First-principles data

Formula & Space group & Method & Result \\
\hline
ZrSnO$_4$ (zirconium tin oxide) & Cmmm, no. 65 & DFT (r2SCAN) & unit cell volume (Z = 2) 150.7 Å³; volume per atom 12.56 Å³ \\
Mg$_3$HfTa$_6$O$_{20}$ (magnesium hafnium tantalum oxide) & Cmm2, no. 35 & hybrid DFT (HSE06) & unit-cell volume (60 atoms) 690.6 Å³ \\
Cd$_2$SnGeAs$_4$ & I-4, no. 82 & hybrid DFT (HSE06) & unit cell volume 429.0 Å³; number of formula units Z 2 \\
Mg2Zn4S5Te & P3 & DFT (r2SCAN) & volume of the unit cell (12 atoms) 262.9 Å³ \\
La$_6$BiPSe$_4$ & C2/m, no. 12 & hybrid DFT (HSE06) & volume of the unit cell (Z = 2) 704.5 Å³ \\
LaY3TeSe3At4 & Cm & r2SCAN+D3(BJ) & unit cell volume 897.1 Å³; number of formula units Z 2 \\
ScU3Re8 & P3m1 & DFT-PBEsol & cell volume V (Z = 1) 209.6 Å³ \\
Sn$_2$Mo$_3$Ge$_5$ (tin molybdenum germanide) & I-4m2, no. 119 & DFT-PBEsol & unit cell volume (Z = 2) 459.5 Å³ \\
NaAsSSe & R3m, no. 160 & PET-OMAD-S+D3(BJ) (machine-learned potential) & unit-cell volume (hexagonal axes, Z = 3) 243.1 Å³ \\
RbV$_5$Se$_8$ (rubidium vanadium selenide) & C2/m, no. 12 & r2SCAN+rVV10 & volume of the unit cell 590.2 Å³; number of atoms in the cell 28; volume per atom 21.08 Å³ \\
Mn2NH & R-3m & DFT-PBE & unit-cell volume (hexagonal axes, Z = 3) 91.52 Å³ \\
CaZnSi$_2$ (calcium zinc silicide) & R-3m, no. 166 & PET-OMAD-S (machine-learned potential) & cell volume V (hexagonal axes) 229.4 Å³; number of formula units Z 3 \\